Computed values

ordered Mg0.25Zn0.75Se (I-42m) by r2SCAN => root-mean-square displacement of Mg along one axis at 298 K 0.114 Å, root-mean-square displacement of Zn along one axis at 298 K 0.114 Å, root-mean-square displacement of Se along one axis at 298 K 0.099 Å